DFT results

Ti3Co4 (space group I4/mmm, no. 139) by r²SCAN → formation enthalpy -0.24 eV/atom
Sr3TeSe2 (space group Immm, no. 71) by r²SCAN + spin-orbit coupling → E_g (r2SCAN+SOC) 2.14 eV